DFT results

Q: What does r2SCAN+rVV10 with HSE06 band edges give for Bi_{i} in BiCuO2 (bismuth copper oxide) (#11) (in the growth environment that most promotes this defect) (remark: further charges may be stable)?
A: The midgap formation energy is 2.60 eV.

Task: estimate the r2SCAN with HSE06 band edges result for In_{Sn} in half-Heusler TaCoSn (in the growth environment that most promotes this defect) (remark: further charges may be stable).
Answer: midgap formation energy 0.75 eV

Q: What does r2SCAN with HSE06 band edges give for C_{Sn} in antifluorite magnesium stannide (in the growth environment that most promotes this defect)?
A: The midgap formation energy is 2.46 eV.

Task: estimate the r2SCAN+rVV10 with HSE06 band edges result for V_{In} in indium monosulfide (#160) (3a site (0, 0, 0), most favorable growth conditions for the defect) (remark: further charges may be stable).
Answer: midgap formation energy 2.31 eV